DFT results

| Compound | Symmetry | Functional | Result |
|---|---|---|---|
| C8H20F4O4Te | P2_1 | r2SCAN+rVV10 | Te 5s electron count per atom (filled states) 1.6; Te 5s-band center vs. VBM (occupied states) -8.35 eV; Te 5p electron count per atom (filled states) 1.5; Te 5p-band center vs. VBM (occupied states) -5.24 eV; F 2p electron count per atom (filled states) 5.6; F 2p-band center vs. VBM (occupied states) -3.75 eV |
| La3Mg2Pd4 | C2/m | r2SCAN meta-GGA | La 5d electron count per atom (filled states) 2.2; lanthanum 5d band centre (filled states only, Fermi level at zero) -2.04 eV; La 4f electron count per atom (filled states) 0.2; lanthanum 4f band centre (filled states only, Fermi level at zero) -2.16 eV; Pd 4d electron count per atom (filled states) 9.4; palladium 4d band centre (filled states only, Fermi level at zero) -3.25 eV |
| Pd8ZnIn2 | C2/m | r2SCAN meta-GGA | Pd 4d electron count per atom (filled states) 9.4; palladium 4d band centre (filled states only, Fermi level at zero) -2.64 eV; Zn 3d electron count per atom (filled states) 10; zinc 3d band centre (filled states only, Fermi level at zero) -7.03 eV; In 5s electron count per atom (filled states) 1.1; indium 5s band centre (filled states only, Fermi level at zero) -6.43 eV |
| C14H12N2O6Zn | C2/c | r2SCAN+rVV10 | N 2p electron count per atom (filled states) 3.2; N 2p-band center vs. VBM (occupied states) -4.05 eV; H 1s electron count per atom (filled states) 0.6; H 1s-band center vs. VBM (occupied states) -6.27 eV; Zn 3d electron count per atom (filled states) 9.9; Zn 3d-band center vs. VBM (occupied states) -4.78 eV |
| HgBeS2 | Pna2_1 | r2SCAN meta-GGA | Hg 5d electron count per atom (filled states) 10; Hg 5d-band center vs. VBM (occupied states) -6.20 eV; S 3p electron count per atom (filled states) 4.7; S 3p-band center vs. VBM (occupied states) -2.57 eV |
| FeAuAl2 | P4/mmm | r2SCAN meta-GGA | Fe 3d electron count per atom (filled states) 7.0; iron 3d band centre (filled states only, Fermi level at zero) -2.19 eV; Au 5d electron count per atom (filled states) 9.6; gold 5d band centre (filled states only, Fermi level at zero) -6.44 eV; Al 3p electron count per atom (filled states) 2.4; aluminum 3p band centre (filled states only, Fermi level at zero) -4.61 eV |
| Fe8Co | I4/mmm | r2SCAN meta-GGA | Fe 3d electron count per atom (filled states) 6.8; iron 3d band centre (filled states only, Fermi level at zero) -2.38 eV; Co 3d electron count per atom (filled states) 7.8; cobalt 3d band centre (filled states only, Fermi level at zero) -2.49 eV |
| Ti3ICl7 | Cm | r2SCAN+U+rVV10 | Ti 3d electron count per atom (filled states) 2.5; Ti 3d-band center vs. VBM (occupied states) -2.61 eV; I 5p electron count per atom (filled states) 5.2; I 5p-band center vs. VBM (occupied states) -3.22 eV; Cl 3p electron count per atom (filled states) 5.5; Cl 3p-band center vs. VBM (occupied states) -4.06 eV |
| Mo6SbS8 | R-3 | r2SCAN meta-GGA | Mo 4d electron count per atom (filled states) 5.2; molybdenum 4d band centre (filled states only, Fermi level at zero) -2.64 eV; Sb 5s electron count per atom (filled states) 1.9; antimony 5s band centre (filled states only, Fermi level at zero) -8.80 eV; Sb 5p electron count per atom (filled states) 2.3; S 3p electron count per atom (filled states) 4.5 |
| Ca2Pt3CuSb4 | P-4m2 | r2SCAN meta-GGA | Pt 5d electron count per atom (filled states) 9.2; platinum 5d band centre (filled states only, Fermi level at zero) -3.71 eV; Cu 3d electron count per atom (filled states) 9.8; copper 3d band centre (filled states only, Fermi level at zero) -3.06 eV; Sb 5s electron count per atom (filled states) 1.7; antimony 5s band centre (filled states only, Fermi level at zero) -9.91 eV |
| Bi2InS4F | C2/m | r2SCAN meta-GGA | In 5p electron count per atom (filled states) 1.1; In 5p-band center vs. VBM (occupied states) -3.54 eV; S 3p electron count per atom (filled states) 4.6; S 3p-band center vs. VBM (occupied states) -1.95 eV; F 2p electron count per atom (filled states) 5.7; F 2p-band center vs. VBM (occupied states) -2.92 eV |
| MnGeOTe | P21/m | r2SCAN meta-GGA | Mn 3d electron count per atom (filled states) 5.5; Mn 3d-band center vs. VBM (occupied states) -3.38 eV; Ge 4s electron count per atom (filled states) 1.5; Ge 4s-band center vs. VBM (occupied states) -6.91 eV; Ge 4p electron count per atom (filled states) 1.4; Ge 4p-band center vs. VBM (occupied states) -4.78 eV |
| AlCrTiO6 | P4_2nm | r2SCAN+U | Al 3p electron count per atom (filled states) 0.6; aluminum 3p band centre (filled states only, Fermi level at zero) -4.81 eV; Cr 3d electron count per atom (filled states) 3.9; chromium 3d band centre (filled states only, Fermi level at zero) -4.07 eV; Ti 3d electron count per atom (filled states) 1.8; titanium 3d band centre (filled states only, Fermi level at zero) -3.98 eV |
| C18H7F5 | C2/c | r2SCAN+rVV10 | C 2p electron count per atom (filled states) 2.6; C 2p-band center vs. VBM (occupied states) -5.20 eV; H 1s electron count per atom (filled states) 0.7; H 1s-band center vs. VBM (occupied states) -5.93 eV; F 2p electron count per atom (filled states) 5.1; F 2p-band center vs. VBM (occupied states) -6.92 eV |
| CsPaAs2 | R-3m | r2SCAN+rVV10 | Cs 5p electron count per atom (filled states) 5.9; Cs 5p-band center vs. VBM (occupied states) -8.82 eV; Pa 6d electron count per atom (filled states) 2.9; Pa 5f electron count per atom (filled states) 1.6; Pa 5f-band center vs. VBM (occupied states) -0.51 eV; As 4s electron count per atom (filled states) 1.5 |
| MgCo | Fd-3m | r2SCAN meta-GGA | Co 3d electron count per atom (filled states) 7.9; cobalt 3d band centre (filled states only, Fermi level at zero) -2.60 eV |
| Li2LaCeO2Se2 | P4mm | r2SCAN meta-GGA | La 5d electron count per atom (filled states) 1.2; La 5d-band center vs. VBM (occupied states) -4.85 eV; La 4f electron count per atom (filled states) 0.2; La 4f-band center vs. VBM (occupied states) -4.05 eV; Ce 5d electron count per atom (filled states) 1.2; Ce 5d-band center vs. VBM (occupied states) -4.84 eV |
| Mg4MnO5 | C2/m | r2SCAN+U | Mn 3d electron count per atom (filled states) 5.2; Mn 3d-band center vs. VBM (occupied states) -2.63 eV; O 2p electron count per atom (filled states) 5.5; O 2p-band center vs. VBM (occupied states) -3.75 eV |
| Ti2TaGe6 | C222 | r2SCAN meta-GGA | Ti 3d electron count per atom (filled states) 3.0; titanium 3d band centre (filled states only, Fermi level at zero) -1.69 eV; Ta 5d electron count per atom (filled states) 4.2; tantalum 5d band centre (filled states only, Fermi level at zero) -2.53 eV; Ge 4s electron count per atom (filled states) 1.4; germanium 4s band centre (filled states only, Fermi level at zero) -8.50 eV |
| Sr3Pt2Au2Ge4 | Immm | r2SCAN meta-GGA | Pt 5d electron count per atom (filled states) 9.1; platinum 5d band centre (filled states only, Fermi level at zero) -3.72 eV; Au 5d electron count per atom (filled states) 9.7; gold 5d band centre (filled states only, Fermi level at zero) -5.10 eV; Ge 4s electron count per atom (filled states) 1.6; germanium 4s band centre (filled states only, Fermi level at zero) -8.94 eV |
| La4Cu3O4S4 | I-42m | r2SCAN meta-GGA | La 5d electron count per atom (filled states) 1.3; lanthanum 5d band centre (filled states only, Fermi level at zero) -3.40 eV; La 4f electron count per atom (filled states) 0.2; lanthanum 4f band centre (filled states only, Fermi level at zero) -2.47 eV; Cu 3d electron count per atom (filled states) 9.7; copper 3d band centre (filled states only, Fermi level at zero) -2.10 eV |
| Ti4Ta2WMo2 | P-1 | r2SCAN meta-GGA | Mo 4d electron count per atom (filled states) 5.5; molybdenum 4d band centre (filled states only, Fermi level at zero) -1.87 eV |
| Ag2HgICl3 | Cm | r2SCAN+rVV10 | Cl 3p electron count per atom (filled states) 5.6; Cl 3p-band center vs. VBM (occupied states) -3.03 eV |
| ReOCl4 | P2_1/c | r2SCAN+rVV10 | Re 5d electron count per atom (filled states) 4.5; Re 5d-band center vs. VBM (occupied states) -5.03 eV; O 2p electron count per atom (filled states) 4.3; O 2p-band center vs. VBM (occupied states) -5.11 eV; Cl 3p electron count per atom (filled states) 5.3; Cl 3p-band center vs. VBM (occupied states) -2.63 eV |